Formula	Space group	Method	Remark	Result
NaGaS2	I-42d	r²SCAN+rVV10	-	magnetic moment per formula unit 0.00 μB
Cu₃S₂Cl₂	P2/m	DFT-r2SCAN	-	total magnetic moment 0.00 μB per formula unit
L10 MnGa	P4/mmm	DFT (LDA)	other calculations of this phase find no net moment	total spin moment per formula unit 2.23 μB
Ra₂PrInSe₅	Cmc2₁	r²SCAN+rVV10	4f moments left out	net moment 0.00 μB/formula unit
MgZr₂S₄	P2/m	DFT-PBEsol	-	magnetic moment 0.00 μB/formula unit
HgCd₂TeSe₂	Imm2	DFT-r2SCAN	-	total magnetic moment 0.00 μB/formula unit
NiFe2TiO6	R3	DFT-PBEsol	-	net magnetic moment 4.0 μB per formula unit
Magnéli phase V₉O₁₇	-	DFT (LDA)	-	magnetic moment 10.95 μB/formula unit
Sr₆ZrO₈	Fm3̄m	DFT-HSE06	-	magnetic moment per formula unit 0.00 μB
K4CuF6	P-1	DFT-r2SCAN	the magnetic order is undecided	total spin moment 1.00 μB/formula unit
B2 CoFe	Pm3̄m	DFT-PBE	-	total spin moment 4.48 μB/formula unit
PbBeF6	P21/m	DFT-r2SCAN	-	magnetic moment 0.00 μB per formula unit
La2Ni3MnSi4	P-4m2	DFT-r2SCAN	another spin order may be lower	total magnetic moment 3.07 μB per formula unit
O3-NaScO₂	-	revTPSS	-	magnetic moment 0.00 μB per formula unit
Sc₅Co₂Pd₄Sn₂Sb₃	I4̄m2	DFT-r2SCAN	the magnetic order is undecided	magnetic moment 0.00 μB per formula unit
lutetium(III) telluride	Fddd	HSEsol	-	magnetic moment 0.00 μB per formula unit
bismuth selenide	P3̄m1	HSE06+D3	-	magnetic moment 0.00 μB/formula unit
TaVAl	Amm2	DFT-r2SCAN	-	total magnetic moment per formula unit 0.00 μB
YTeS	Cmcm	r²SCAN+rVV10	-	net magnetic moment per f.u. 0.00 μB
In₅As₃Se₃	Cm	HSEsol	-	magnetic moment per formula unit 0.00 μB
NbCo4Pt	F-43m	WC	-	net magnetic moment 4.34 μB/formula unit
VCoAs	F-43m	DFT-r2SCAN	-	total spin moment 1.00 μB per formula unit
Ca₅Ir₁₉P₁₂	P6̄2m	DFT-r2SCAN	-	magnetic moment per formula unit 0.00 μB
Co₂ZrIn	Fm3̄m	DFT-PBEsol	-	total spin moment per formula unit 1.02 μB
CaZn2N2	P-3m1	r²SCAN+rVV10	-	total magnetic moment per formula unit 0.00 μB
gold(I) iodide	Cmme	DFT-r2SCAN	-	magnetic moment 0.00 μB per formula unit
Nb₂Pt₉B₄	P4/mmm	r²SCAN+rVV10	-	magnetic moment 0.00 μB/formula unit
iron digermanide	I4/mcm	revTPSS	-	total spin moment per formula unit 0.00 μB
PdSe2	Pa-3	r²SCAN+rVV10	-	magnetic moment 0.00 μB per formula unit
IrPt	Pmmn	revTPSS	-	magnetic moment 0.00 μB per formula unit
FeCo₉Pt₂	P3m1	PBEsol+SOC	another spin order may be lower	net moment per formula unit 17.73 μB
copper oxyselenite	C2/m	r²SCAN+rVV10	-	total spin moment per formula unit 0.00 μB